DFT results

Cs2RbWCl6 [Fm-3m] by PET-MAD-S 1.6 (machine-learned potential) -> volume of the unit cell 1318 Å³, number of atoms in the cell 40
LaInTe2 [I4_1md] by HSE06 -> cell volume (16 atoms) 499.0 Å³